First-principles data

We ran DFT (r2SCAN) on Mo3Zn3C (molybdenum zinc carbide) (space group Fd-3m) and found that its average atomic basin volume of molybdenum from Bader analysis is 14.5 Å³, its average atomic basin volume of zinc from Bader analysis is 12.5 Å³ and its average atomic basin volume of carbon from Bader analysis is 9.4 Å³.